We ran DFT (r2SCAN) on MoPt14Zn [P4/mmm] and found that its orbital-resolved DOS at EF for Mo 4d (eV⁻¹ per Mo atom) is 1.13, its orbital-resolved DOS at EF for Pt 5d (eV⁻¹ per Pt atom) is 0.99 and its orbital-resolved DOS at EF for Zn 3d (eV⁻¹ per Zn atom) is 0.012.
We ran HSE06, on the structure from r²SCAN+rVV10 on I3In2Tl [P-3m1] and found that its high-frequency dielectric constant (HSE06) is 7.12.
We ran DFT (LDA) on GeSbScTe4 [R3m] and found that its min. optical phonon freq. at Γ (imag. as negative) is 39.39 cm-1.
When Sr2OBrI [C2/m] is calculated with AM05, the computed minimum direct band gap is 3.587 eV.
When AlSnTi6 [P4/mmm] is calculated with DFT-PBEsol, the formation enthalpy is -0.30 eV/atom.
When MgO2Sr [P4/nmm] is calculated with rigid-ion Morse (force field), the volume is 14.1 Å³ per atom.
We ran r²SCAN + spin-orbit coupling on AlCr3V4 [P4/mmm] and found that its magnetocrystalline anisotropy energy per unit volume is 0.097 MJ/m³ and its magneto-crystalline anisotropy energy E_MCA is 0.0090 meV per magnetic atom.
When the (102) facet of CsOS2V2 [P4/mmm] (a half-occupied layer of V termination above S) is calculated with DFT (r2SCAN), the surface energy γ is 0.80 J/m².